With r2SCAN, static, by perturbation theory, we obtain for BaHgSnS4 (Ama2, No. 40) a powder-averaged static SHG coefficient of 8.34 pm/V and a largest zero-frequency second-harmonic coefficient d for co-polarized fields of 12.14 pm/V.

With r2SCAN, static, by perturbation theory, we obtain for CsGaH4 (F-43m, No. 216) a powder-averaged static SHG coefficient of 0.33 pm/V and a largest zero-frequency second-harmonic coefficient d for co-polarized fields of 0.44 pm/V.